DFT results

r²SCAN predicts that RbPN<sub>2</sub> (I-42d) has a volume of 13.1 A^3/atom.
VASP (PBE+U) predicts that the As dopant in Al<sub>32</sub>Ga<sub>4</sub>N<sub>36</sub> has an energy of the defect level above the VB edge of 0.7919 eV, a nonradiative hole capture barrier of 0.127 eV, a peak temperature in the DLTS spectrum of 402 K and an electron capture coefficient (radiative) of 5.47 10⁻¹³ cm³/s.
r²SCAN+U gives ScVO4 (Cmcm) a total magnetic moment per atom of 0.00 μ_B/atom.
DD-r²SCANH with spin-orbit coupling predicts that Pb<sub>2</sub>OF<sub>2</sub> (P4<sub>2</sub>/nmc) has a computed E<sub>g</sub> of 4.59 eV.